Calculated properties

crystal & symmetry & system & theory & PBEsol rms displacement of Na along one axis at 298 K [Å] \\
\hline
NaAlSeS & Ima2 & element: Na & PBEsol, harmonic & 0.204 \\